## F as an interstitial at the interface of NiSi2(111) on Si(111), type A, 1.95×10¹⁴ per cm²
DFT-r2SCAN results
remark: another sort of site lies lower; a nearly equal site gives another shift; a lone dopant may differ; an idealized interface; this method failed its lab check
segregation energy from bulk Si: -0.42 eV
E(solute at interface) − E(solute in bulk NiSi$_2$): -1.73 eV
energy to move the dopant from the silicon interior to the NiSi$_2$ interior: 1.31 eV
Δφ$_{Bn}$, doped minus clean interface: 0.01 eV